First-principles data

Compound & Theory & Remark & Work of separation [J/m^2] \\
\hline
α-Pt2Si(100)/orthorhombic Zn2SnO4(001) [spinel (100)] junction & r2SCAN+rVV10 & this method failed a lab check: work of separation & 1.47 \\